First-principles data

At the r2SCAN meta-GGA level, tetragonal Ge1 Ru2 Ta1 (I4/mmm) shows an interband ε2 (0.5 eV) of 1.9, an interband ε2 (0.75 eV) of 2.7, an interband ε2 (1 eV) of 5.7, an interband ε2 (1.25 eV) of 7.0, an interband ε2 (1.5 eV) of 13 and an interband ε2 (2 eV) of 20. According to r2SCAN+DMFT at 600 K with a fixed double counting, paramagnetic, hexagonal Ga1 Ni1 Zr1 (P-62m) has a paramagnet's gap by DMFT of 0.0 eV, a mass enhancement by DMFT of 1.10, an electronic heat capacity coefficient γ by DMFT, per formula unit of 2.3 mJ/(mol K²), a largest instantaneous local moment along one axis by DMFT of 1.03 μB and a paramagnet's largest lasting local moment along one axis by DMFT of 0.10 μB. At the r2SCAN meta-GGA level, defect chalcopyrite cadmium aluminum sulfide (I-4) (at 300 K) shows a median free path (heat carriers) of 140 nm, a median speed (heat carriers) of 2.7 km/s and a median lifetime (heat carriers) of 53 ps. At the optB88-vdW level, rhombohedral Cl6 Cu2 Re1 (R-3) shows a largest atomic moment of 1.61 μB, a magnetisation of 0.00 T and a lead of parallel spins over the best other order of -41 meV per magnetic atom. According to r2SCAN meta-GGA, cubic Mn1 Ru1 Sn1 Ta1 (F-43m) has a rms displacement along one axis at 298 K (Ta) of 0.053 Å, a rms displacement along one axis at 298 K (Mn) of 0.057 Å, a rms displacement along one axis at 298 K (Ru) of 0.053 Å and a rms displacement along one axis at 298 K (Sn) of 0.055 Å. According to r2SCAN meta-GGA, monoclinic Cl2 F4 Na1 V1 (C2/m) has a nearest neighbours (V–F) of 1.79 Å, a nearest neighbours (Na–F) of 2.24 Å and a nearest neighbours (V–Cl) of 2.25 Å. At the r2SCAN meta-GGA level, tetragonal Hf1 Ru4 Zr5 (P4/mmm) shows a permittivity at 633 nm (ε1) of 6.0 and a permittivity at 633 nm (ε2) of 26. At the r2SCAN+D3(BJ)-ATM level, hexagonal Al4 Hf5 (P6_3/mcm) shows an energy of formation of -0.37 eV/atom.